| formula | space group | system | method | result |
|---|---|---|---|---|
| C20H17N3O3 | P1 | - | rVV10 | longest C–X distance (X = first-shell neighbor) 1.513 angstrom |
| monoclinic C7H4BrNO | P2_1 | at a pressure of 2 GPa | HSE06+D3 | longest C–X distance (X = first-shell neighbor) 1.429 angstrom; change in cell volume -12.40 % |
| CuC2N3 | Pnma | - | r²SCAN | longest C–X distance (X = first-shell neighbor) 1.281 angstrom |